Task: estimate the r²SCAN result for the (10-10) surface of Mg6IrPd2 [P-3m1] (7.9 Å film).
Answer: calculated band-gap energy 0.0 eV

Q: What does r²SCAN give for YbAl3(BO3)4 [R32]?
A: The formation energy from the elements is -3.0 eV/atom.

Task: estimate the HSE06 + spin-orbit coupling result for trigonal BaSn2 [P-3m1].
Answer: intrinsic thermopower at 300 K 67 uV/K, intrinsic thermopower at 600 K 29 uV/K and intrinsic thermopower at 900 K -1 uV/K

Task: estimate the r²SCAN result for ZnInRhO4 [Imma] (at 600 K).
Answer: κ_L 9.7 W/(m K), monoisotopic lattice thermal conductivity 9.8 W/(m K), lattice thermal conductivity at a grain size of 100 nm 5.8 W/(m K), phonon thermal diffusivity D_ph 3.0 mm²/s, isochoric heat capacity Cv 3.26 MJ/(m³ K) and anharmonic phonon line width in % of frequency (heat-capacity-weighted average) 2.0

Q: What does r²SCAN give for rhombohedral Y2Ru3Al [R-3m]?
A: The C_abs/V of a small sphere in water (400–700 nm) is 15 μm²/μm³ and the C_abs/V of a small sphere in water (700–1350 nm) is 4.1 μm²/μm³.

Q: What does r²SCAN with HSE06 band edges give for an I_N center in orthorhombic Mg8B5N10I [Imma] (Wyckoff 16j, (x, y, z) = (0.14, 0.12, 0.1), defect E_f minimized over growth conditions) (remark: further charges may be stable)?
A: The energy of defect formation with the Fermi level at the gap centre is 3.08 eV.

Task: estimate the r²SCAN+rVV10 result for trigonal Si3N4 (10-10) with a hexagonal GaN (11-20) overlayer.
Answer: ideal work of separation (W_sep) 2.15 J/m², smallest cross-interface atomic separation 1.72 Å and interfacial dipole shift -2.27 eV

Q: What does r²SCAN give for Y3PN5 [I4/mcm]?
A: The density of states at the Fermi level is 0.41 per eV per atom.

Task: estimate the GGA-PBE result for cubic BaSnO3 [Pm-3m] (remark: of the electrons alone, at long wavelengths).
Answer: refractive index 2.28 and birefringence magnitude 0.000
Experimentally, it has a refractive index of 1.94 (cubic perovskite, single crystal, at 1000 nm).

Task: estimate the r²SCAN with HSE06 band edges result for a F_Se center in tetragonal BaCuSeF [P4/nmm] (in the growth regime where the defect forms most readily) (remark: further charges may be stable).
Answer: formation energy at the VBM for charge state +1 0.95 eV and formation energy at the VBM for charge state -1 3.12 eV

Q: What does r²SCAN give for cubic CrCu4In [F-43m] (remark: without LO-TO splitting)?
A: The top zone-centre optical mode is 328 1/cm.

Task: estimate the r²SCAN result for tetragonal ordered Hf0.2Ti0.8Ru [P4/mmm].
Answer: average Bader charge of Hf 1.53 e, average Bader charge of Ti 1.45 e and average Bader charge of Ru -1.47 e